Within derived from HSE06, and from the study of self-trapping (r2SCAN, with the carrier's self-interaction removed), with any spin-orbit correction, PbZrO4 (space group P2/c) is found to have a calculated band gap, with any spin-orbit shift, less the depth of the self-trapped electron's level of 2.11 eV.